Simulation summary

Task: estimate the r²SCAN result for an isolated Sr impurity in Ir3Ni (space group No. 139).
Answer: Sr solution energy E_sol 3.23 eV, E_sol(Sr) at the solubility limit 4.36 eV and lattice volume change per dissolved strontium atom 12.2 Å3